Crystal; Symmetry; System; Theory; Result
cubic yttrium oxide (Y2O3); #206; Ge diffusing interstitially, bixbyite, net charge 0; HSE; 3D migration barrier 0.91 eV
white tin (tin); -; Sn vacancy diffusion, path: the easiest; r2SCAN on a learned potential's paths; activation energy for migration 0.12 eV